Computed values

Calculations on MnNiRhPt [Pmmm] with r2SCAN+SOC yield a m_orb(Ni) for M ∥ a of 0.045 μ_B. Calculations on AgInGa₄Te₈ [C2] (calculated at 300 K) with r2SCAN+rVV10 yield a size of cubic forces relative to harmonic forces in per cent for classical thermal motion of 20, a percentage contribution of four-phonon processes to the scattering of heat-carrying phonons of 12 and a percent of lattice heat conduction due to interband phonon tunneling of 3. Calculations on ScSb3Te6 [R-3m] (at 300 K) with r2SCAN+rVV10 yield a phononic part of the thermal conductivity for heat flow along the crystallographic a axis of 1.9 W/m-K, a lattice thermal conductivity along [010] of 1.9 W/m-K and a c-axis lattice thermal conductivity of 0.63 W/m-K. With DFT (r2SCAN), we obtain for CaAuGa₆ [P4/mmm] (at 20 gigapascals) a computed E_gap of 0.00 eV. Calculations on CrP₂ [C2/m] with DFT (r2SCAN) yield a ρ(300 K) of 46.0 uOhm cm. With DFT (r2SCAN), we obtain for Mg2CuZn2 [Cmc21] an elastic constant C11 of 151 GPa, an elastic constant C12 of 29.9 GPa, an elastic constant C13 of 51.2 GPa, an elastic constant C22 of 117 GPa, an elastic constant C23 of 41.3 GPa and an elastic constant C33 of 106 GPa. Calculations on Tl₃NpTe₄ [Cmmm] with r2SCAN+rVV10 yield a maximum spin moment within an atomic sphere of 3.64 μ_B. Calculations on C₁₆H₁₃ClO₂S [P1̄] with r2SCAN+rVV10 shifted to the HSE06 gap yield a refractive index at 589 nm for light polarized at 17° to b of 1.62, a RI at 589 nm (vibration direction 32° from a) of 1.97 and a principal index of refraction at λ = 589 nm with vibration direction 24° from c of 2.36. With r2SCAN+rVV10, we obtain for C5H9N3O2 [P21/c] a distance between the nearest carbon and hydrogen atoms of 1.09 Å, a distance between the nearest carbon and oxygen atoms of 1.22 Å and a distance between the nearest carbon and nitrogen atoms of 1.38 Å. With DFT (r2SCAN), we obtain for NbNi12Al3 [P4/mmm] (remark: metallic, and in good metals electrons carry most of the heat) a Pugh's ductility index (B/G) of 2.00, a speed of longitudinal sound waves of 6.55 km s⁻¹, a transverse elastic wave velocity v_t of 3.59 km s⁻¹, a Debye-averaged speed of sound of 4.00 km s⁻¹, a θ_Debye of 532 K and a κ_min of 1.5 W/m-K. With DFT (r2SCAN), we obtain for a (010)-oriented HfZrIr surface [Pnma] a H₂O adsorption energy ΔE_ads in the molecular state from r2SCAN of -1.08 eV. Calculations on Lu₃HfN₄ [Pm3̄m] with DFT (r2SCAN) yield a magnetic moment per atom of 0.00 Bohr magnetons per atom. Calculations on NiAlBO4 [Pnma] (temperature: 300) with r2SCAN+U yield a four-phonon scattering fraction for heat-carrying modes at 300 K from the Boltzmann transport equation with r2SCAN+U of 2.9 % and a phonon mean free path at 50% cumulative lattice thermal conductivity at 300 K (BTE, r2SCAN+U) of 55.6 nm. With DFT (LDA), we obtain for AlPd₂Cu [Fm3̄m] a V/N of 13.0 Å³/atom. Calculations on GdAcV₂O₈ [I4̄m2] with DFT (r2SCAN) yield a V/N of 15.0 Å³/atom. Calculations on PbMgBiH [P4/nmm] (fixed BaMgBiH cell) with hybrid DFT (HSE06) yield a softest optical mode frequency at q = 0 (negative if unstable) of -421.2 cm^-1. Calculations on the 237Np Mössbauer resonance in CsRb₃Np₂S₆ [C2/m] with r2SCAN+rVV10 yield a Np isomer shift δ (vs. NpAl₂) of -2 mm/s. Calculations on Ba2UZrO6 [C2/m] with r2SCAN+U yield a magnetic moment per atom of 0.00 Bohr magnetons per atom. With DFT (r2SCAN), we obtain for Ti₃Fe₂Rh [P4/mmm] a volume-normalized absorption cross section of a small nanosphere in water (400–700 nm) of 11 μm²/μm³ and a volume-normalized absorption cross section of a small nanosphere in water (700–1350 nm) of 4.3 μm²/μm³. Calculations on InRu₂Al₃ [P4/mmm] with DFT-PBEsol yield a softest optical mode frequency at q = 0 (negative if unstable) of 78.40 cm^-1. Calculations on SnAs₃ [R3̄m] with DFT (r2SCAN) yield a density of states at the Fermi level with spin-orbit coupling of 0.22 per eV per atom. With r2SCAN+U, we obtain for a (111̄)-oriented Fe₂O(SO₄)₂ surface [C2/m] (top layer O (out of OS), then O, S (out of OS) and O, from the bulk band edges) a surface electron affinity of 6.75 eV. With HSE06+SOC, we obtain for AgIn₃Sb₂Te₂ [P4̄m2] an undoped a-axis Seebeck coefficient at 300 K of -368 μV K⁻¹, an undoped a-axis Seebeck coefficient at 600 K of -183 μV K⁻¹, an undoped a-axis Seebeck coefficient at 900 K of -132 μV K⁻¹, an undoped c-axis Seebeck coefficient at 300 K of -363 μV K⁻¹, an undoped c-axis Seebeck coefficient at 600 K of -188 μV K⁻¹ and an undoped c-axis Seebeck coefficient at 900 K of -149 μV K⁻¹. Calculations on BaFe₂As₂ [I4/mmm] with hybrid DFT (HSE06) yield an electron band mass of 0.27 m0. Calculations on an Au-on-Pt substitution (next to 6 Y) in Y₆Pt₁₃Ga₄ [Im3̄m] (1 of 26 replaced) with DFT-PBEsol yield a ΔE_sub of 0.92 eV. With DFT (r2SCAN), we obtain for the (021) surface of VAs [Cmcm] a surface energy per unit area of 1.39 J m⁻². Calculations on a Br-on-Te substitution in RhGeTe [Pbca] with DD-RSH-CAM (remark: further charges may be stable) yield an ε(+/0) − E_v of 0.50 eV and an E_c − ε(+/0) of 0.00 eV. With r2SCAN+rVV10, we obtain for Mg₂GeSe₄ [I4̄2m] (calculated at 600 K) a lattice thermal conductivity κ_L of an individual 100 nm crystallite along the a axis of 1.3 W/m-K, a b-axis κ_ph within one 100 nm crystallite of 1.3 W/m-K and a lattice thermal conductivity κ_L of an individual 100 nm crystallite along the c axis of 1.8 W/m-K. With DFT-PBEsol, we obtain for Ti₂NiSi [P4/mmm] an E_f of -0.58 eV atom⁻¹. With DFT (r2SCAN), we obtain for Ca₄Pt₂N [I4/mmm] a CIELAB lightness L* of 68, a CIELAB red-green coordinate a* of 3, a color parameter b* of -1 and a CIELAB chroma C* of 3. Calculations on Fm-3m TiN(100) on F-43m CdSe(100) with r2SCAN+rVV10 (remark: this method failed a lab check: work of separation) yield a W_sep of 0.835 J m⁻². Calculations on PdIr₂Si₂ [P3̄m1] with vdW-DF-cx yield a DOS within ~0.2 eV of E_F of 0.561 states/eV per atom.